DFT results

According to DFT-PBEsol, Li3NbSeTe3 (R3m) has a unit cell volume (hexagonal axes, 24 atoms) of 608.4 Å³.
According to DFT-PBE, GeSiN2O (#8) has a unit cell volume (Z = 4) of 264.1 Å³ and a volume per atom of 13.20 Å³.